First-principles data

VASP (LDA) gives Ce:{Tb7Lu5}[Sc6Mg2](Al10Si2)O48 an a_host of 12.089 Å, a luminescence photon energy ħω_em of 2.483 eV and a vibrational linewidth at room temperature of 233 meV.